DFT results

r2SCAN run on Rh4AuGa3 (P4/mmm, no. 123) finished: free-carrier plasma frequency = 4.38 eV, root-mean-square Fermi velocity = 5.08 ×10⁵ m/s, electrical resistivity times electron MFP = 15.1 ×10⁻¹⁶ Ω m², smallest intraband plasma frequency = 4.33 eV, highest plasma frequency ωp in any direction = 4.40 eV, ρ0λ along the best axis = 14.8 ×10⁻¹⁶ Ω m²
r2SCAN+U run on Cs2Pu2F7 (Cmmm) finished: average net Bader charge per Cs atom = 0.89 e, average net Bader charge per Pu atom = 2.04 e, average net Bader charge per F atom = -0.84 e
r2SCAN+rVV10 run on TiTeSe4 (C2/m, no. 12) finished: in-plane electron effective mass = 0.47 m0, electron DOS effective mass = 2.6 m0, effective conduction band density of states (300 K) = 1e+20 cm⁻³, energy difference between the first and second conduction bands = 0.03 eV, hole effective mass mp* = 0.18 m0, in-plane effective mass of holes = 0.13 m0
r2SCAN run on Ca2CoB10 (Pbam) finished: magnetic moment per atom = 0.00 μB/atom